Q: What does HSEsol give for CsLuGeO4 in Pnma?
A: The theoretical lowest direct bandgap is 5.16 eV and the calculated density is 4.94 g/cm³.